Simulation summary

AcMgFe7Sc15S32 (R3m) was studied in r2SCAN meta-GGA, where its conventional cell volume (hexagonal axes) equals 3567 Å³ and its number of formula units Z equals 3.
Within r²SCAN+rVV10, the strontium antimonide SrSb (P63/mmc) is found to have a conventional cell volume of 147.1 Å³ and a number of formula units Z of 2.
Within HSE06 hybrid DFT, Hg5Se4Te (R-3m) is found to have a conventional cell volume (hexagonal axes) of 731.8 Å³ and a number of atoms in the cell of 30.
Within GFN1-xTB (tight binding), the tin silicide SnSi5 (P3m1) is found to have a conventional cell volume (Z = 1) of 140.4 Å³.
the Ta-Ni-Al-Ga compound Ta2Ni4Al3Ga3 (I4/mmm) was studied in HSE06 hybrid DFT, where its conventional cell volume equals 319.5 Å³ and its number of atoms in the cell equals 24.
the gallium aluminum arsenide Ga4AlAs5 (I-4) was studied in DFT-LDA, where its conventional cell volume equals 443.8 Å³, its number of atoms in the cell equals 20 and its volume per atom equals 22.19 Å³.
InGa6As7 (R3m) was studied in DFT (PBEsol), where its conventional cell volume (hexagonal axes, Z = 3) equals 986.9 Å³.
Within DFT (PBE), NaLiHfWO6 (R3) is found to have a conventional cell volume (hexagonal axes, Z = 3) of 355.3 Å³ and a volume per atom of 11.84 Å³.
Sn2OFBr (Cmme) was studied in DFT (PBEsol), where its conventional cell volume equals 394.6 Å³ and its number of atoms in the cell equals 20.
Within DFT (PBEsol), GeSc2SeTe3 (Imm2) is found to have a conventional cell volume (Z = 2) of 375.3 Å³.
MgGeN2 (P3m1) was studied in PBE+D3, where its conventional cell volume equals 48.34 Å³ and its number of atoms in the cell equals 4.
Within MACE-MPA-0 (machine-learned potential), antifluorite Mg2Ge is found to have a conventional cell volume (12 atoms) of 260.5 Å³.
the zinc cadmium telluride ZnCd3Te4 (I-42m) was studied in r2SCAN meta-GGA, where its conventional cell volume equals 535.1 Å³ and its number of atoms in the cell equals 16.
the Ba-Au-Al compound BaAuAl2 (R-3m) was studied in r2SCAN meta-GGA, where its conventional cell volume (hexagonal axes, Z = 3) equals 313.7 Å³.
C4Cl4S3 (P-1) was studied in optPBE-vdW, where its conventional cell volume (Z = 2) equals 474.0 Å³.
Sr4SbBr5 (C2/m) was studied in DFT (PBEsol), where its conventional cell volume equals 743.1 Å³ and its number of atoms in the cell equals 20.